cubic CuPd5Te8 in F-43m by r2SCAN+rVV10 => bulk modulus K 81 GPa
AgBi3S5 in C2/m by r2SCAN meta-GGA => density of states effective mass for electrons 0.50 m₀, CB effective density of states at 300 K 8.8e+18 cm^-3, CB1–CB2 separation 0.11 eV, hole effective mass mh* 0.81 m₀, hole DOS mass mdh 0.98 m₀, effective density of states for holes at T = 300 K 2.4e+19 cm^-3
hexagonal Sr5Mn3O12F in P63/m by r2SCAN+U => density of states effective mass for electrons 4.6 m₀, CB effective density of states at 300 K 2.5e+20 cm^-3, separation between the lowest conduction band and the next one of the same spin 0.00 eV, energy separation to the opposite-spin conduction band minimum 0.80 eV, hole effective mass mh* 12 m₀, hole DOS mass mdh 8.7 m₀
tetragonal ordered Mg0.5Zn0.5S in P-4m2, magnesium–zinc anti-site defect pair, charge: 0 by r2SCAN meta-GGA => close anti-site pair energy -0.05 eV
rhombohedral Au2SnBi in R-3m by r2SCAN meta-GGA => width of the photon-energy range with hyperbolic dispersion 0.00 eV, absorptive part ε2 of the interband dielectric function averaged from 800 to 2500 nm 44
Sn3GeTe4 in R3m by GW (G₀W₀@HSE06) => theoretical minimum direct energy gap 0.40 eV, VBM quasiparticle weight Z 0.77, QP weight at the CBM 0.78, theoretical band gap with SOC 0.25 eV, theoretical Eg^dir (with SOC) 0.25 eV
monoclinic KAl2Br7 in P21/c by r2SCAN+rVV10 => C44 5.1 GPa, C55 4.9 GPa, C66 3.4 GPa, C15 1.5 GPa, C25 -1.9 GPa, C35 2.6 GPa
β-Ag3VO4 by r2SCAN meta-GGA => conduction-band effective mass 0.68 m₀
tetragonal TaVSn2 in I4mm by HSE03 => theoretical electronic band gap 0.00 eV
B19 WIr in Pmma by r2SCAN meta-GGA => W RMS displacement per axis at 298 K 0.049 Å, Ir RMS displacement per axis at 298 K 0.047 Å
Sr4Ti3O10 in I4/mmm by r2SCAN meta-GGA => centroid of the Sr-projected phonon DOS 132 1/cm, centroid of the Ti-projected phonon DOS 307 1/cm, centroid of the O-projected phonon DOS 383 1/cm
tetragonal Sc2NiRh in P4/mmm by r2SCAN meta-GGA => C11 206 GPa, C12 91.8 GPa, C13 96.9 GPa, C33 208 GPa, C44 53.7 GPa, C66 29.4 GPa
triclinic KZrF5 in P-1 by r2SCAN meta-GGA => energy separation between the two highest valence bands 0.00 eV
monoclinic Sb7O5F11 in C2 by G0W0+BSE => binding energy of the lowest zero-momentum exciton 0.744 eV, lowest bright exciton energy 5.149 eV, index of refraction n at a wavelength of 589 nm accounting for electron-hole attraction 2.028
NaMnAsO4 in Pnma by HSE06 hybrid DFT => highest Mn on-site moment magnitude within atom-centered spheres 4.24 Bohr magnetons
B2 TlCl by RPBE => bulk modulus K 15 GPa [measured: bulk modulus = 24.04 GPa (CsCl type, single crystal, 300 K, adiabatic, ultrasonic pulse)]
Fr2AgF8 in I4/mmm by r2SCAN shifted to the HSE06 gap => zero-frequency electronic refractive index 1.79, ε∞ 3.22, refractive index n (λ = 589 nm) 2.02, long-wavelength birefringence 0.365, double refraction for 589 nm light 0.823, photon energy hν at the 1 per micron onset of direct absorption 2.45 eV
tetragonal La2Ni3RhSb4 in P-4m2 by r2SCAN meta-GGA => ħω_p 3.48 eV, √⟨v_F²⟩ 4.50 ×10⁵ m/s, resistivity–mean free path product (ρλ) 19.6 ×10⁻¹⁶ Ω m², minimum plasma frequency 2.72 eV, highest plasma frequency ωp in any direction 3.81 eV, resistivity × MFP along the best axis 16.0 ×10⁻¹⁶ Ω m²
rhombohedral Mg2HfGeO6 in R3, R3 ordered phase, 100% dissimilar pairs by HSE06 hybrid DFT => atomic volume 10.3 Å³/atom
tetragonal Y3InN3 in P4/mmm by r2SCAN meta-GGA => bulk modulus K 105 GPa
hexagonal LaFI2 in P63/mmc, 2D sheet, 4 ML by BLYP+D3(BJ) => surface electron affinity χ 3.54 eV
LaPd4Al6 in P-6m2 by r2SCAN meta-GGA => free-carrier plasma energy without interband screening 4.75 eV, minimum unscreened plasma energy over polarizations 3.93 eV, −ε′/ε″ (633 nm) 0.45, total solar absorptance of an opaque surface 35 %, VLT (10 nm film) 29 %, absorptive part ε2 of the interband dielectric function averaged from 800 to 2500 nm 44
monoclinic Sr3EuZr4O12 in Pm by r2SCAN meta-GGA => conduction-band effective mass 0.83 m₀
trigonal Mg4Sb2O9 in P-3c1 by r2SCAN meta-GGA => density of states effective mass for electrons 0.38 m₀, CB effective density of states at 300 K 5.9e+18 cm^-3, CB1–CB2 separation 0.77 eV, hole effective mass mh* 4.0 m₀, hole DOS mass mdh 9.6 m₀, effective density of states for holes at T = 300 K 7.4e+20 cm^-3
Rb2TlRhBr6 in Fm-3m by r2SCAN+rVV10 => energy above the hull (EAH) 41 meV/atom, energy of cohesion 3.06 eV per atom, mass density 4.81 g/cm³, ΔEf with SOC -1.174 eV per atom
hexagonal BaSn2 in P63/mmc by r2SCAN meta-GGA => number of 5p electrons per barium atom in filled states 6.0, occupied Ba 5p band center relative to the Fermi level -14.68 eV, number of 5s electrons per tin atom in filled states 1.6, occupied Sn 5s band center relative to the Fermi level -7.77 eV, number of 5p electrons per tin atom in filled states 3.1, occupied Sn 5p band center relative to the Fermi level -2.90 eV
cubic Nb3Sb2Te5 in I-43m by r2SCAN meta-GGA => energy separation between the two highest valence bands 0.00 eV
tetragonal SrRhCuAs2 in I-4m2 by HSE06 hybrid DFT => theoretical electronic band gap 0.00 eV
ZnCr5Se8 in F-43m by r2SCAN meta-GGA => fractional change in magnetic moment per fractional change in volume 0.38, bulk modulus (K) 76.8 GPa
orthorhombic NbRhSi in Pnma by r2SCAN meta-GGA => shear modulus of elasticity 125 GPa, elastic modulus 319 GPa, Poisson's coefficient ν 0.28, mass density 8.47 g/cm³, bulk modulus (K) 239 GPa, elastic anisotropy (universal index) 0.25
hexagonal Sc6FeAl2 in P-62m by r2SCAN meta-GGA (remark: metallic, and in good metals electrons carry most of the heat) => K/G 1.84, P-wave velocity VP 6.01 km s⁻¹, shear wave velocity 3.37 km s⁻¹, Debye velocity 3.75 km s⁻¹, T_Debye 403 K, minimum phonon thermal conductivity 0.92 W/(m·K)
Mg2ZnSn3O6 in Cm by DFT (PBEsol) => formation energy -1.73 eV per atom